Simulation summary

At the r2SCAN level, NbRh2Zn in P4/mmm (on the lattice of MoRh2Zn) shows a density of states N(E) averaged over approximately E_F ± 0.2 eV of 0.662 states/eV per atom, a mean Fermi speed of 5.913 10⁵ m/s, a directionally averaged bare plasma frequency of 7.258 eV, a basal-plane Drude plasma energy ħω_p of 7.267 eV, a Drude plasma energy ħω_p along the c axis of 7.242 eV and a ρ × λ (directional average) of 6.281 10⁻¹⁶ Ω m².

At the r²SCAN with HSE06 band edges level, a titanium digermanide contact on O-terminated diamond(100) (remark: this method failed its lab check) shows a Schottky barrier Φ_n of 2.88 eV and a Schottky barrier Φ_p of 2.42 eV.

According to r2SCAN, cubic Co₄CuS₈ in No. 216 has an intensity reflection coefficient at 450 nm of 47 %, an intensity reflection coefficient at 550 nm of 43 %, an intensity reflection coefficient at 633 nm of 37 % and an intensity reflection coefficient at 650 nm of 37 %.

According to r2SCAN, tetragonal B₄Y in No. 127 has a stiffness coefficient c11 of 464 GPa, a stiffness coefficient c12 of 75.7 GPa, a stiffness coefficient c13 of 29.9 GPa, a stiffness coefficient c33 of 455 GPa, a stiffness coefficient c44 of 110 GPa and a stiffness coefficient c66 of 138 GPa.

At the r2SCAN level, tetragonal HfPt₉Zr₂ in No. 123 shows a Zr quadrupolar coupling constant C_Q (absolute value) of 0.679 MHz and a highest ν_NQR(Zr) of 0.204 MHz.

At the HSE06 level, Pb substituting for Ag in Y3Ag3SnSe8 in R-3m (1 in 6) shows a calculated width of the largest electronic gap close to E_F of 0.831 eV and a calculated electronic gap between occupied and empty levels of 0.000 eV.

According to r²SCAN with HSE06 band edges, the point defect V_Cd in monoclinic CdMg₅O₆ in No. 12 (remark: further charges may be stable) has a luminescence band width at 300 K for capture of an electron by the defect with charge -1 of 0.73 eV.

According to r²SCAN+rVV10, AgGaCl5 in C2/c has a mean atoms-in-molecules (AIM) charge on Ag of 0.86 e, a mean atoms-in-molecules (AIM) charge on Ga of 1.65 e and a mean atoms-in-molecules (AIM) charge on Cl of -0.50 e.

According to r²SCAN+U, the (10-11) surface of ZnNiO2 in R-3m (ending in half a plane of Zn over O, from the bulk band edges) has a surface electron affinity χ of 2.5 eV.

According to r2SCAN, monoclinic AgAs₃Cu₄O₁₂ in No. 15 has a root-mean-square displacement of Ag along one axis at 0 K of 0.049 Å, a root-mean-square displacement of Cu along one axis at 0 K of 0.044 Å, a root-mean-square displacement of As along one axis at 0 K of 0.036 Å and a root-mean-square displacement of O along one axis at 0 K of 0.060 Å.

According to r2SCAN, CuPdAsO6 in P-31c has a closest As–O contact distance of 1.84 Å, a closest Pd–O contact distance of 1.97 Å and a closest Cu–O contact distance of 2.05 Å.

According to r2SCAN, Ba4Sr2N3H3 in C2/m has a K_0 of 35 GPa.

At the r2SCAN level, tetragonal BCuLaO₅Ra in No. 100 shows an energy separation to the next valence band of the same spin of 0.78 eV.

At the phonons alone in r²SCAN, at 300 K level, rhombohedral C₂NbZr in No. 166 shows an electron λ_mfp(300 K) of 5.0 nm and a phonon contribution to the electrical resistivity at 300 K of 22.75 μΩ·cm. When Zr0.5Nb0.5C (alloy, Fm-3m) is measured, the resistivity is 68 μΩ cm (before irradiation).

According to r2SCAN, orthorhombic OsPa₂Si₂ in No. 71 has a ρλ product along the least favorable axis of 20.6 ×10⁻¹⁶ Ω m².

According to r2SCAN, Cr3Co3B8 in Pmm2 has a mean atoms-in-molecules (AIM) charge on Cr of 1.02 e, a mean atoms-in-molecules (AIM) charge on Co of 0.23 e and a mean atoms-in-molecules (AIM) charge on B of -0.47 e.

According to vdW-DF-cx, MnP-type CoP has an a of 5.030 Å, a b of 3.245 Å and a cell parameter along the c axis of 5.491 Å. In the lab, CoP (Pnma) shows a = 5.6 Å (oP8, on the paper's own axes).

According to r2SCAN, tetragonal HfZnZr₄ in No. 123 has a V/N of 22 Å³/atom.

According to r2SCAN, Ti5W4 in P-3m1 has a density ρ of 11.09 g/cm^3, a mean nearest-neighbor separation of 2.575 Å, an a of 4.578 Å, a cell parameter along the c axis of 8.039 Å and an avg. NN distance at the Ti site (8 neighbors) of 2.791 Å.

At the HSE06 level, triclinic C₁₁H₆ClN₄O₃Re in No. 2 shows a calculated energy band gap of 2.2 eV.

According to PBEsol, cubic AsIrLiSc in No. 216 has a lowest zone-center optical phonon frequency (negative if imaginary) of 137.5 cm-1.

According to r2SCAN, cubic AlCr₄Nb in No. 216 has an imaginary part of the interband dielectric function at 3 eV of 20 and an imaginary part of the interband dielectric function at 5 eV of 12.

At the r2SCAN level, Ba2Pt6GaP in R-3m shows a Ga quadrupolar coupling constant C_Q (absolute value) of 46.6 MHz, a highest ν_NQR(Ga) of 23.3 MHz, a V_zz at the P nucleus of 0.32 ×10²¹ V/m² and an EFG asymmetry (P) of 0.00.

At the r2SCAN level, the point defect V_Zn⁰ (site 1 of 3) in monoclinic CdMg₂S₆Zn₃ in No. 8 (48-atom supercell, elemental reference states) shows a formation energy of 4.9 eV.